Simulation summary

HfGeO4 [Pc] was studied in MACE-MPA-0+D3(BJ) (machine-learned potential), where its volume of the conventional unit cell equals 126.2 Å³ and its number of atoms in the cell equals 12.
PtFeP2 [P21/m] was studied in GGA-PBEsol, where its volume of the conventional unit cell (Z = 2) equals 103.3 Å³.
Within GGA-PBE, TaNbP2 [No. 44] is found to have a volume of the conventional unit cell of 127.4 Å³, a number of formula units Z of 2 and a volume per atom of 15.93 Å³.
Within optB86b-vdW, HfNbN [No. 129] is found to have a volume of the conventional unit cell (6 atoms) of 84.13 Å³.